DFT results

Crystal; Symmetry; Case; Functional; Remark; Result; measured
TlRuCl6; R-3m; -; r2SCAN+rVV10; -; magnetic moment per atom 0.00 μB per atom; -
chalcopyrite AgAlTe2 (110)/cubic BaF2 (110) interface; -; -; r2SCAN+rVV10; -; "work per unit area to separate the interface into two free surfaces 0.753 J m-2; minimum distance across the interface d_min 1.73 Å; interface dipole (ID) 2.11 eV"; -
Pd6Al; R-3m; -; r²SCAN; -; "average Bader volume of Pd 16.1 Å3; average Bader volume of Al 6.9 Å3"; -
CaScBi2; R-3m; -; r2SCAN+rVV10; -; "modulus of rigidity 15.2 GPa; Young's modulus of elasticity 41.3 GPa; Poisson's ratio ν 0.36; ρ_calc 6.96 g/cc; bulk modulus B 47.3 GPa; universal anisotropy index A^U 7.8"; -
tetragonal scheelite BiVO4; I41/a; -; r²SCAN; -; "E above hull 0.0 meV atom⁻¹; cohesive energy of the solid 5.17 eV/atom; ρ_calc 7.06 g/cc; E_form (SOC) -2.022 eV/atom"; BiVO4 (pucherite, Pbcn): density = 6.57 g/cm³ (calculated from X-ray cell)
Na3(BH4)2; R-3m; -; r²SCAN; -; "modulus of rigidity 7 GPa; Young's modulus of elasticity 18 GPa"; -
chalcopyrite BeSiN2; I-42d; free carriers (electrons); HSE06 with spin–orbit coupling; -; "thermoelectric power (TEP) at 300 K with doping of 1e+18 per cubic centimetre -381 μV/K; thermoelectric power (TEP) at 300 K with doping of 1e+19 per cubic centimetre -201 μV/K; thermoelectric power (TEP) at 300 K with doping of 1e+20 per cubic centimetre -93 μV/K"; -
ZnMnSn2O6; R3; temp. 300 K; r2SCAN+U; -; "lattice thermal conductivity κ_L of an individual 100 nm crystallite along the a axis 4.4 W/(m·K); intragranular κ_lat along the b axis (grain size 100 nm) 4.4 W/(m·K); lattice thermal conductivity κ_L of an individual 100 nm crystallite along the c axis 3.1 W/(m·K)"; -
Sr2MgH6; P-3m1; interstitial Mg, in equilibrium with the phases into which the crystal would decompose; r2SCAN with HSE06 band edges; further charges may be stable; defect formation energy ΔH_D,q (q = +2, E_F = E_V) -4.43 eV; -
Ti6AuAs2; P-62m; -; GGA-PBEsol; -; lowest optical-branch frequency at the BZ center (negative for an imaginary mode) 106.7 cm⁻¹; -
La2Ni2O5(001); C2/c; terminated by a half-occupied layer of O over a half-occupied layer of O and La2O, from the bulk band edges; r2SCAN+U; -; surface electron affinity (EA) 1.94 eV; -
PbB2O3F2; P31m; -; r²SCAN; -; "highest linear electro-optical (Pockels) coefficient 5.21 pm/V; largest EO figure of merit n³r 30.6 pm/V; highest n³r normalized by the relative permittivity in the field direction 2.78 pm/V"; -